{"formula": "ZrTiVN4", "sg": "Cmc21", "xc": "HSE", "cell volume V (Z = 4) [Å³]": 278.7}
{"formula": "SrMg5Bi4", "sg": "P-3m1", "xc": "r²SCAN+rVV10", "unit-cell volume [Å³]": 296.0, "number of atoms in the cell": 10, "volume per atom [Å³]": 29.60}
{"formula": "Ca2Rh3CuGe4", "sg": "P-4m2", "xc": "r²SCAN", "unit cell volume [Å³]": 178.3, "number of formula units Z": 1, "volume per atom [Å³]": 17.83}
{"formula": "stannite-type Ag2ZnSnS4", "xc": "N12-SX", "cell volume (Z = 2) [Å³]": 367.7, "volume per atom [Å³]": 22.98}
{"formula": "In4SOTe4", "sg": "Imm2", "xc": "r²SCAN", "volume of the unit cell (Z = 2) [Å³]": 811.1}
{"formula": "Ga2Ti2O7", "sg": "P21/c", "xc": "r²SCAN", "cell volume (22 atoms) [Å³]": 275.4}
{"formula": "ZnTlAlSeTe3", "sg": "P1", "xc": "vdW-DF2", "volume of the conventional unit cell (7 atoms) [Å³]": 245.3}
{"formula": "SnP3", "sg": "R-3m", "xc": "GGA-PBEsol", "volume of the unit cell (hexagonal axes) [Å³]": 485.8, "number of formula units Z": 6}